## ordered Ba1.5Sr0.5Au2Sn (C2, #5)
SevenNet-l3i5 (machine-learned potential) results
shear modulus (Hill average): 10.89 GPa
Young's modulus (Hill average): 29.70 GPa
highest zone-centre vibration of the computed cell: 96.43 cm⁻¹
energy of mixing from Ba2Au2Sn and Sr2Au2Sn in the Immm structure: 3.429 meV/atom
Poisson's ratio (Hill average): 0.363
longitudinal speed of sound in a polycrystal: 2.507 km/s

## Al4Ge2NiY (R-3m, #166)
r²SCAN results
elastic constant (C11): 193 GPa
elastic constant (C12): 52.8 GPa
elastic constant (C13): 46.3 GPa
elastic constant (C33): 177 GPa
elastic constant (C44): 63.4 GPa
elastic constant (C14): 12.1 GPa